DFT results

formula & symmetry & theory & remark & result \\
\hline
LiCdBiF$_{6}$ & P3 & SCAN+rVV10 & - & unit cell volume 104.6 Å³; number of atoms in the cell 9; volume per atom 11.62 Å³ \\
ScTlSnBr$_{6}$ & P312 & DFT-PBEsol & - & unit cell volume 313.6 Å³; number of formula units Z 1 \\
AgCuNiSn & Pmmm & DFT-r2SCAN & - & unit cell volume (Z = 1) 59.80 Å³ \\
Sr$_{2}$OI$_{2}$ & Ibam & r²SCAN+rVV10 & - & conventional cell volume (Z = 4) 625.0 Å³ \\
HfFeMg$_{4}$ & F-43m & DFT-PBEsol & not the ground state & unit cell volume (24 atoms) 464.6 Å³ \\
InS & P6$_{3}$/mmc & PBE+D3 & - & unit cell volume 212.8 Å³; number of formula units Z 4; volume per atom 26.60 Å³ \\
TlMoO$_{3}$(IO$_{3}$) & Pna2$_{1}$ & DFT-r2SCAN & - & volume of the conventional unit cell 584.6 Å³; number of atoms in the cell 36; volume per atom 16.24 Å³ \\
K2UO4 & Cmmm & DFT-HSE06 & - & volume of the conventional unit cell (14 atoms) 300.1 Å³ \\
Al$_{6}$MoO$_{12}$ & R-3 & DFT-r2SCAN & - & conventional cell volume (hexagonal axes, Z = 3) 513.7 Å³ \\
K$_{2}$I$_{3}$Br & C2/m & DFT-PBEsol & - & unit cell volume 594.4 Å³; number of atoms in the cell 12; volume per atom 49.53 Å³ \\
TaMoFe4 & P63mc & DFT-r2SCAN & - & volume of the unit cell 160.1 Å³; number of formula units Z 2 \\
In$_{2}$Ga$_{3}$Sb$_{5}$ & I-4m2 & DFT-r2SCAN & - & unit-cell volume 626.4 Å³; number of formula units Z 2 \\
SrSi2-type BaSi$_{2}$ & - & DFT (LDA) & - & volume of the unit cell (Z = 4) 291.3 Å³ \\
Rh$_{2}$PtAl & P4/mmm & DFT-PBEsol & - & unit cell volume (Z = 1) 55.40 Å³ \\
BaHfP$_{2}$ & C2/m & vdW-DF3-opt1 & - & conventional cell volume 190.9 Å³; number of formula units Z 2 \\
AlSb & - & PET-OMAD-S+D3(BJ) (machine-learned potential) & - & cell volume V (Z = 4) 225.6 Å³; volume per atom 28.20 Å³ \\
InAl$_{4}$SbAs$_{4}$ & Imm2 & PBE0+SOC & - & conventional cell volume 502.6 Å³; number of atoms in the cell 20 \\
HfTiO$_{4}$ & I4$_{1}$md & DFT-PBEsol & - & unit cell volume (24 atoms) 275.2 Å³ \\
Zr3Ta2 & P3m1 & DFT-PBEsol & - & volume of the unit cell 203.0 Å³; number of formula units Z 2 \\
MgHg$_{2}$ZnS$_{4}$ & P222$_{1}$ & DFT-r2SCAN & - & conventional cell volume 375.0 Å³; number of atoms in the cell 16; volume per atom 23.44 Å³ \\
SnGeSb & P-3m1 & vdW-DF2 & - & cell volume V (6 atoms) 233.9 Å³ \\
Sc$_{2}$BiS & R3m & DFT-r2SCAN & - & unit-cell volume (hexagonal axes, 12 atoms) 261.7 Å³ \\
LaAuMgSb$_{2}$ & P3m1 & DFT-r2SCAN & - & unit-cell volume 150.2 Å³; number of atoms in the cell 5; volume per atom 30.03 Å³ \\
Al2Te2Se & I41md & WC & - & volume of the unit cell 692.5 Å³; number of atoms in the cell 20 \\
ReWZr$_{2}$S$_{8}$ & P3m1 & r²SCAN+D3(BJ) & - & cell volume (Z = 1) 240.9 Å³ \\
Ca$_{4}$In$_{2}$N & I4$_{1}$/amd & DFT-r2SCAN & - & cell volume (Z = 4) 695.8 Å³ \\
ZrSe$_{2}$ & R-3m & HSE06+D3(BJ) & - & volume of the conventional unit cell (hexagonal axes, Z = 3) 220.5 Å³ \\
CuAl$_{7}$ & Fmmm & r²SCAN+SOC & - & unit cell volume (Z = 4) 490.9 Å³; volume per atom 15.34 Å³ \\
TiV$_{2}$C & I4/mmm & r²SCAN+rVV10 & - & unit cell volume 472.4 Å³; number of formula units Z 10 \\
cubic perovskite SrNbO3 & Pm-3m & DFT-PBE & - & unit cell volume (Z = 1) 67.01 Å³ \\
HfV$_{3}$O$_{9}$ & Cc & r²SCAN+U & - & conventional cell volume 874.1 Å³; number of formula units Z 4 \\
sphalerite-type CdSe & - & DFT-PBEsol & - & unit cell volume (8 atoms) 225.9 Å³ \\